crystal	symmetry	method	remark	single-layer electron affinity [eV]	geometric thickness of one layer (without vdW radii) [angstrom]	layer-to-layer distance in the crystal [angstrom]	closest interlayer contact distance [angstrom]
C₁₂H₈N₄O₁₄Pr₂	#15	r²SCAN+rVV10	4f levels left out	2.75	10.94	10.30	1.70